hcp La [P63/mmc] by MACE-MPA-0 (machine-learned potential) => volume of the unit cell (2 atoms) 74.76 Å³, volume per atom 37.38 Å³
orthorhombic BaAg2HfSe4 [I222] by r2SCAN => volume of the unit cell (Z = 2) 454.6 Å³, volume per atom 28.41 Å³
monoclinic LiPSe2 [C2/m] by PBE => volume of the unit cell (Z = 4) 350.9 Å³
tetragonal ErCuAs2 [P4/nmm] by r2SCAN => volume of the unit cell 145.9 Å³, number of formula units Z 2
Mn3Si [Fm-3m] by PBE => volume of the unit cell 179.8 Å³, number of atoms in the cell 16
tetragonal Li2Bi2O2SSe [P4mm] by r2SCAN+D3(BJ) => volume of the unit cell (8 atoms) 133.9 Å³, volume per atom 16.74 Å³
diamond cubic Si [Fd-3m] by Stillinger-Weber (force field) => volume of the unit cell (8 atoms) 160.2 Å³, volume per atom 20.02 Å³
MgZnBeS3 [Pmn21] by r2SCAN+rVV10 => volume of the unit cell 413.0 Å³, number of formula units Z 4
rhombohedral GeSi7 [R3m] by r2SCAN => volume of the unit cell (hexagonal axes) 490.8 Å³, number of formula units Z 3, volume per atom 20.45 Å³
K2SiH6 [P-3m1] by r2SCAN => volume of the unit cell 110.3 Å³, number of atoms in the cell 9
hexagonal PtS2 [P63mc] by r2SCAN+rVV10 => volume of the unit cell 115.9 Å³, number of atoms in the cell 6
monoclinic Ti3AlP4 [Pm] by r2SCAN+rVV10 => volume of the unit cell 1319 Å³, number of formula units Z 10
W2IrCu [Cmmm] by r2SCAN => volume of the unit cell (Z = 2) 115.1 Å³
trigonal SrPbCd2O2S2 [P3m1] by r2SCAN+rVV10 => volume of the unit cell 170.7 Å³, number of atoms in the cell 8
B1 LaS by SCAN => volume of the unit cell 202.8 Å³, number of atoms in the cell 8
rhombohedral Co2IrAl4 [R-3m] by optPBE-vdW => volume of the unit cell (hexagonal axes, Z = 3) 289.7 Å³